Simulation summary

Formula; Space group; Theory; Conventional cell volume (8 atoms) [Å³]
Mo1 Zn6 Zr1; P4/mmm, tetragonal; HISS; 125.8